pyrite-type SiN2, (110) face, 4.7 Å film | DFT-LDA (remark: doubtful: it includes the strain energy of another functional's geometry) | surface formation energy 4.96 J m-2
Sc2AsBi [P4/mmm] | MACE-MPA-0 (machine-learned potential) | mean atomic volume 24.1 Å^3/atom
EuSn [Cmcm] | r²SCAN | mean Bader atomic volume of europium 24.1 Å³ | mean Bader atomic volume of tin 40.4 Å³
Cu2CdSnSe2S2 [C2], self-trapped hole (STH) | r²SCAN (remark: no self-trapped carrier was found) | self-trapping energy E_ST 0.00 eV
HfPd5Zn4 [P4/mmm] | r²SCAN | bare plasma frequency ω_pl 5.50 eV | root-mean-square Fermi velocity 6.54 ×10⁵ m/s | product of resistivity and mean free path 11.6 ×10⁻¹⁶ Ω m² | smallest principal plasma frequency 4.81 eV | largest principal plasma frequency 5.81 eV | resistivity × MFP along the best axis 9.74 ×10⁻¹⁶ Ω m²
TaV2Mo5 [I4/mmm] | r²SCAN | heat of formation -0.11 eV per atom
Ca2Ni4InSn3 [P-4m2] | r²SCAN | absorption cross section per unit volume of a small sphere in water from 400 to 700 nm 28 μm²/μm³ | absorption cross section per unit volume of a small sphere in water from 700 to 1350 nm 6.5 μm²/μm³
MgHgZn2Se4 [I-42m], Mn(Mg) center | r2SCAN+rVV10 with HSE06 band edges | number of unpaired spins in charge state +1 4 | number of unpaired spins in charge state 0 5